DFT results

VMoRhPt (space group Pmmm) was studied in r2SCAN, where its optical dielectric constant (real part, 633 nm) equals -1.5 and its imaginary part of the dielectric constant at a wavelength of 633 nm equals 45.